Computed values

| crystal | space group | method | result |
|---|---|---|---|
| Nb2RuSi2 | P4/mbm | r²SCAN | per-atom electron population of the occupied Nb(4d) states 4.3; occupied Nb 4d band center relative to the Fermi level -2.72 eV; per-atom electron population of the occupied Ru(4d) states 7.4; occupied Ru 4d band center relative to the Fermi level -2.96 eV; per-atom electron population of the occupied Si(3p) states 2.7; occupied Si 3p band center relative to the Fermi level -4.21 eV |
| Mg-Cu-In compound MgCuIn2 | No. 63 | r²SCAN | per-atom electron population of the occupied Cu(3d) states 9.7; occupied Cu 3d band center relative to the Fermi level -3.59 eV; per-atom electron population of the occupied In(5s) states 1.2; occupied In 5s band center relative to the Fermi level -5.95 eV; per-atom electron population of the occupied In(5p) states 2.6; occupied In 5p band center relative to the Fermi level -3.43 eV |
| LaUO2CN2 | No. 8 | r²SCAN | per-atom electron population of the occupied U(5f) states 3.1; barycentre of the filled part of the U 5f band referenced to the valence band edge E_v -0.53 eV; per-atom electron population of the occupied C(2p) states 1.9; barycentre of the filled part of the C 2p band referenced to the valence band edge E_v -7.79 eV; per-atom electron population of the occupied O(2p) states 4.7; barycentre of the filled part of the O 2p band referenced to the valence band edge E_v -5.50 eV |
| TiPt9Ga2 | P4/mmm | r²SCAN | per-atom electron population of the occupied Ti(3d) states 2.7; occupied Ti 3d band center relative to the Fermi level -3.14 eV; per-atom electron population of the occupied Pt(5d) states 8.9; occupied Pt 5d band center relative to the Fermi level -3.62 eV; per-atom electron population of the occupied Ga(4s) states 1.3; occupied Ga 4s band center relative to the Fermi level -6.92 eV |